First-principles data

With r2SCAN+rVV10, we obtain for Hg3As2O6 in P-31m, #162 a calculated density of 6.70 g/cm^3, a decomposition energy ΔEd (compound minus competing phases) of 49 meV/atom and a cohesive energy per atom of 3.26 eV per atom.
With r2SCAN, we obtain for YSiB in I41md, #109 a calculated density of 4.72 g/cm^3, a decomposition energy ΔEd (compound minus competing phases) of 83 meV/atom, a cohesive energy per atom of 5.65 eV per atom and a D(EF) of 0.09 per eV per atom.
Calculations on CsBiF6 in Fm-3m with PBE yield a calculated density of 2.94 g/cm^3.
With r2SCAN, we obtain for Cr(SeO3)2 in P-3, #147 a calculated density of 4.02 g/cm^3, a decomposition energy ΔEd (compound minus competing phases) of 78 meV/atom and a cohesive energy per atom of 3.98 eV per atom.
Calculations on LiCuFeF6 in Pc with r2SCAN+U yield a calculated density of 4.05 g/cm^3 and a decomposition energy ΔEd (compound minus competing phases) of 4 meV/atom.
Calculations on PtRhO3F in Pm with r2SCAN yield a calculated density of 9.23 g/cm^3, a decomposition energy ΔEd (compound minus competing phases) of 73 meV/atom and a cohesive energy per atom of 4.34 eV per atom.
Calculations on CsCuCrF6 in Imma, #74 with r2SCAN+rVV10 yield a calculated density of 4.47 g/cm^3, a decomposition energy ΔEd (compound minus competing phases) of -19 meV/atom and a cohesive energy per atom of 4.32 eV per atom.
With r2SCAN, we obtain for Ti3In in Pmmn, #59 a calculated density of 5.89 g/cm^3, a decomposition energy ΔEd (compound minus competing phases) of 6 meV/atom, a cohesive energy per atom of 4.30 eV per atom and a D(EF) of 0.67 per eV per atom.
Calculations on Sc3Zr3C2S4 in R3m, #160 with r2SCAN yield a calculated density of 4.79 g/cm^3, a decomposition energy ΔEd (compound minus competing phases) of 57 meV/atom, a cohesive energy per atom of 6.38 eV per atom and a D(EF) of 0.57 per eV per atom.
With rev-vdW-DF2, we obtain for GaCl in Cmcm a calculated density of 3.52 g/cm^3.
With r2SCAN+rVV10, we obtain for K2CuZnSb2 in P-6m2, #187 a calculated density of 4.20 g/cm^3, a decomposition energy ΔEd (compound minus competing phases) of 81 meV/atom, a cohesive energy per atom of 2.57 eV per atom and a D(EF) of 0.48 per eV per atom.
With r2SCAN, we obtain for TlLaOSe in P21/m, #11 a calculated density of 6.83 g/cm^3, a decomposition energy ΔEd (compound minus competing phases) of 137 meV/atom and a cohesive energy per atom of 5.00 eV per atom.
With PBEsol, we obtain for B4PN3 in P-43m, #215 a calculated density of 3.317 g/cm^3, a mean nearest-neighbour distance of 1.660 Å, a lattice constant a of 3.875 Å, an average distance between P and its 4 nearest neighbours of 1.812 Å and an average distance between N and its 4 nearest neighbours of 1.638 Å.
Calculations on TlFe(SO4)2 in P-3, #147 with r2SCAN yield a calculated density of 4.41 g/cm^3, a decomposition energy ΔEd (compound minus competing phases) of -30 meV/atom and a cohesive energy per atom of 4.45 eV per atom.
With r2SCAN, we obtain for Rh3Ge in Pm-3m, #221 a calculated density of 11.44 g/cm^3, a cohesive energy per atom of 5.25 eV per atom and a D(EF) of 1.182 per eV per atom.
Calculations on K2PtBr4 in P4/mmm with r2SCAN yield a calculated density of 4.13 g/cm^3, a decomposition energy ΔEd (compound minus competing phases) of 12 meV/atom and a cohesive energy per atom of 3.12 eV per atom.